Calculated properties

| compound | symmetry | method | remark | result |
|---|---|---|---|---|
| Rb4NaH5 | R-3m, #166 | PET-MAD-S 1.6+D3(BJ) (machine-learned potential) | - | volume of the unit cell (hexagonal axes) 697.2 Å³; number of atoms in the cell 30 |
| ThOTe | P4/nmm, #129 | rev-vdW-DF2 | - | volume of the unit cell 129.6 Å³; number of atoms in the cell 6 |
| Hf2TiMnAl3 | P6mm, #183 | SCAN+rVV10 | doubtful | volume of the unit cell (7 atoms) 118.3 Å³ |
| In2Ga5P3As4 | R3m, #160 | LDA | - | volume of the unit cell (hexagonal axes) 949.8 Å³; number of formula units Z 3; volume per atom 22.61 Å³ |
| hexagonal Co3N | - | PBEsol | - | volume of the unit cell 73.80 Å³; number of formula units Z 2 |
| Ni2InSn | P4/mmm, #123 | LDA | - | volume of the unit cell (4 atoms) 58.93 Å³; volume per atom 14.73 Å³ |
| Au4SrP2 | R-3m | MACE-MPA-0 (machine-learned potential) | - | volume of the unit cell (hexagonal axes) 429.3 Å³; number of formula units Z 3 |
| BiSb3P4S4 | P1 | rVV10 | - | volume of the unit cell 326.3 Å³; number of formula units Z 1 |
| FeNi2TeO6 | R3, #146 | PBE | not the ground state | volume of the unit cell (hexagonal axes, 30 atoms) 329.6 Å³; volume per atom 10.99 Å³ |
| Sc8AlInN10 | P2/m, #10 | LDA | - | volume of the unit cell 215.9 Å³; number of formula units Z 1 |
| h-MgO | - | PBEsol | - | volume of the unit cell (4 atoms) 44.40 Å³ |
| KBa3Bi4O12 | P-42m, #111 | r²SCAN+rVV10 | - | volume of the unit cell 318.6 Å³; number of atoms in the cell 20 |
| Sn5Ge11 | Pm, #6 | GFN1-xTB (tight binding) | - | volume of the unit cell 429.1 Å³; number of formula units Z 1; volume per atom 26.82 Å³ |
| CoP3 | Im-3, #204 | r²SCAN0 | - | volume of the unit cell 447.0 Å³; number of atoms in the cell 32 |
| BaIn5 | P6/mmm, #191 | r2SCAN | - | volume of the unit cell (Z = 1) 177.7 Å³; volume per atom 29.62 Å³ |
| PbS | Cmcm, #63 | HSE06+D3 | - | volume of the unit cell (Z = 4) 196.8 Å³; volume per atom 24.60 Å³ |
| HfZrC2 | P4/mmm, #123 | PBE | - | volume of the unit cell (4 atoms) 51.20 Å³; volume per atom 12.80 Å³ |
| GaGeO3 | P-31m, #162 | r2SCAN | - | volume of the unit cell (10 atoms) 126.0 Å³ |
| NaLaZr2O6 | Imm2, #44 | r2SCAN | - | volume of the unit cell (20 atoms) 270.5 Å³ |
| Sc2WC2 | C2/c, #15 | HSE06 | - | volume of the unit cell 277.5 Å³; number of formula units Z 4 |
| Ba6Zn2HgIn3 | Immm, #71 | HSE06 | - | volume of the unit cell (24 atoms) 902.8 Å³ |
| AgIrS2 | P2_1/m, #11 | r2SCAN | - | volume of the unit cell 156.9 Å³; number of formula units Z 2; volume per atom 19.61 Å³ |
| melilite-type Sr2MgSi2O7 | - | r2SCAN | - | volume of the unit cell (Z = 2) 331.4 Å³ |
| TaMn4Os | F-43m, #216 | PET-OMat-S (machine-learned potential) | - | volume of the unit cell 297.3 Å³; number of formula units Z 4 |
| W2Ru | P-3m1 | PBE | - | volume of the unit cell (3 atoms) 46.64 Å³ |
| SnAs2S2Te2 | I-4m2, #119 | PET-MAD-S 1.6 (machine-learned potential) | - | volume of the unit cell 354.7 Å³; number of formula units Z 2; volume per atom 25.34 Å³ |
| AgSnGaF6 | P312 | r2SCAN | - | volume of the unit cell (9 atoms) 135.8 Å³ |
| YCuO2 | P2_1/m, #11 | r²SCAN+U | - | volume of the unit cell (48 atoms) 752.6 Å³ |
| SrCdAlF7 | Pccn, #56 | r2SCAN | - | volume of the unit cell 1002 Å³; number of atoms in the cell 80; volume per atom 12.52 Å³ |
| Ba2Mn3As2O2 | I4/mmm, #139 | MACE-MPA-0 (machine-learned potential) | not the ground state; doubtful: it relaxed to a cell whose proportions differ from the given one's by over 8% | volume of the unit cell 377.9 Å³; number of formula units Z 2 |
| InAl2P2As | P3m1 | r2SCAN | - | volume of the unit cell (Z = 1) 137.5 Å³ |
| In3GaSe4 | P3m1 | MACE-MPA-0+D3(BJ) (machine-learned potential) | - | volume of the unit cell 231.6 Å³; number of formula units Z 1; volume per atom 28.95 Å³ |